Simulation summary

RbNiIO6 (P312, no. 149); r2SCAN meta-GGA; formation energy -0.86 eV/atom
P2-NaCoO2 (P63/mmc); DFT (PBEsol); volume 9.4 Å³/atom
GdCoGe3 (Pmn21); DFT (PBEsol); density of states within about 0.2 eV of the Fermi level 0.385 states/eV per atom; spin polarisation near the Fermi level -10.35 %; shear modulus (Hill average) 61.25 GPa; Young's modulus (Hill average) 153.5 GPa; largest spin moment on one atom 6.939 μB; energy relative to the I4mm structure 48.85 meV/atom
Mg6GeO8 (Fm-3m, no. 225); r²SCAN+D3(BJ)-ATM; mean electronic relative permittivity 2.991; long-wavelength refractive index (mean over directions) 1.729; birefringence (extraordinary less ordinary index) 0.000
AgCo4Se8 (F-43m); r2SCAN meta-GGA; unscreened plasma energy of free electrons 2.57 eV; lowest plasmon 20.04 eV; sunlight absorbed by an opaque piece 54 %; daylight through a 10 nm film 33 %; mean interband ε2 from 800 to 2500 nm 22
ThNiAl4Si2 (P4/mmm, no. 123); r2SCAN meta-GGA; states at the Fermi level 0.44 per eV per atom
VMnRu2 (Fm-3m, no. 225); r2SCAN meta-GGA; volume 13.4 Å³/atom
AgTaTeO6 (P-31c, no. 163); r2SCAN meta-GGA (remark: without LO-TO splitting); highest zone-center phonon frequency 732 cm-1
TaNbMn2 (P4/mmm, no. 123); r2SCAN meta-GGA; shear modulus 118 GPa; Young's modulus 304 GPa; Poisson ratio 0.29; density 11.2 g/cm³; hydrostatic bulk modulus 243 GPa; universal anisotropy index 0.60
I41/amd TaBO4(100) on top of P4mm BaTiO3(110); r²SCAN+rVV10 with HSE06 band edges; valence offset (film less substrate) 0.21 eV; conduction offset (film less substrate) 2.22 eV
VRhSi (Pnma); r²SCAN+SOC; orbital moments (spins along a, V) -0.012 μB
VCoAs (Pnma), Ti substituting for V, 1 in 8; DFT (PBEsol); lattice constant a 5.945 Å; lattice constant b 3.660 Å; lattice constant c 6.856 Å; mean distance from the doped site to its 15 nearest neighbours 2.799 Å; change in volume per atom 0.708 %
Hf2CoRh (P4/mmm, no. 123); r2SCAN meta-GGA; resistivity times mean free path along worst axis 36.9 ×10⁻¹⁶ Ω m²
Zr2TiNb (Fm-3m, no. 225); r2SCAN meta-GGA; site moments (Zr) 0.17 μB; site moments (Ti) 1.42 μB; site moments (Nb) -1.23 μB
FrAmSe4 (P4/nbm, no. 125); r²SCAN+rVV10; electrons per atom (filled shells, Am 6d) 2.0; electrons per atom (filled shells, Am 5f) 6.5; band centre from the Fermi level (filled shells, Am 5f) -0.61 eV; electrons per atom (filled shells, Se 4p) 4.4; band centre from the Fermi level (filled shells, Se 4p) -2.70 eV
CsSrCO3F (P-6m2), -3% biaxial strain in the (11-20) plane; TASK; calculated band gap 6.95 eV
Ca3W2N6 (I4/mmm), -3.6% biaxial strain in the (001) plane, other dimensions held; DFT (PBEsol); lowest optical phonon at the zone centre (negative if imaginary) 74.72 cm⁻¹
non-crystalline 46Bi2O3-54PbO (mol%); r²SCAN+rVV10 (remark: a learned potential made the glass); mean Born charge (Bi) 3.74 e; mean Born charge (O) -2.57 e; mean Born charge (Pb) 2.80 e
BaCa2S3 (P-3m1), holes; HSE06+SOC; Seebeck coefficient at 600 K (doping 1e+18 per cm³) 619 μV/K; Seebeck coefficient at 600 K (doping 1e+19 per cm³) 423 μV/K; Seebeck coefficient at 600 K (doping 1e+20 per cm³) 241 μV/K; Seebeck coefficient at 600 K (doping 1e+21 per cm³) 102 μV/K
Sc2TiRh3 (P4/mmm); r2SCAN meta-GGA; quadrupole coupling size (Ti) 1.37 MHz; highest NQR line (Ti) 0.293 MHz
Zr4CoNi (I422, no. 97), neutral missing Zr atom, periodic cell with 24 atoms; r2SCAN meta-GGA; mean outward shift of the defect site's first shell of neighbours -0.105 Å; largest shift of a host atom 1.445 Å
CSe2 (P42/mnm, no. 136); PET-OMAD-S+D3(BJ) (machine-learned potential); volume 26.1 Å³/atom
Zn3HgSe4 (Amm2, no. 38); r²SCAN+D3(BJ) (remark: doubtful: it includes the strain energy of another functional's geometry); formation energy -0.61 eV/atom
NaAg4Cl5 (I4/mmm), +1.5% uniaxial strain along [001]; HISS+SOC; volume 21.9 Å³/atom